| compound | space group | case | theory | result | experiment |
|---|---|---|---|---|---|
| RbBiGe2Cl8 | P-1 | - | r2SCAN+rVV10 | d_NN(Ge–Cl) 2.28 Å; d_NN(Bi–Cl) 2.68 Å; d_NN(Rb–Cl) 3.17 Å | - |
| triclinic AgC4NH3I | P-1, triclinic | - | r2SCAN+rVV10 | rigid-layer exfoliation energy 15.4 meV/Å^2; layer-to-layer distance in the crystal 6.66 Å; nearest atom-pair distance across the interlayer gap 3.07 Å | - |
| orthorhombic BaMnO2I | Cmcm, orthorhombic | - | r2SCAN+U | computed E_g^dir 2.87 eV | - |
| Y6Fe2Sn | Immm | - | r2SCAN | formation enthalpy -0.19 eV per atom | - |
| triclinic ordered As2Se0.5S0.5 | P-1, triclinic | - | r2SCAN+rVV10 | mean atomic volume 25.8 Å³/atom | - |
| tetragonal Pd15InBi4 | P4/mmm, tetragonal | (113) slab | r2SCAN | electron work function 4.45 eV | - |
| monoclinic Cr(BF4)F | C2/c, monoclinic | - | r2SCAN+U | chromium phonon band centre 226 1/cm; boron phonon band centre 900 1/cm; fluorine phonon band centre 338 1/cm | - |
| orthorhombic La4AuGeO | Cmcm, orthorhombic | - | r2SCAN | La 5d contribution to N(E_F) in states per eV per La atom 0.73; La 4f contribution to N(E_F) in states per eV per La atom 0.092; Au 5d contribution to N(E_F) in states per eV per Au atom 0.056; Ge 4s contribution to N(E_F) in states per eV per Ge atom 0.009; Ge 4p contribution to N(E_F) in states per eV per Ge atom 0.13; O 2p contribution to N(E_F) in states per eV per O atom 0.020 | - |
| cubic Rb4KZn3F12 | Im-3m, cubic | - | HSE06 | computed single-spin-channel band gap 7.66 eV | - |
| monoclinic Zn3Te2Se | Cc, monoclinic | - | r2SCAN+rVV10 | bulk elastic modulus 57 GPa | - |
| η′-Cu6Sn5 | - | - | r2SCAN+rVV10 | crystal density 8.46 g/cm³; formation energy with respect to competing phases 7 meV/atom; atomisation energy per atom 3.84 eV per atom; DOS at E_F 0.30 per eV per atom | Cu6Sn5 (phase not stated): density = 8.27 g/cm³ |
| MnWO4 | P2/c | - | r2SCAN+U+rVV10 | shear modulus 58 GPa; elastic modulus (E) 153 GPa | - |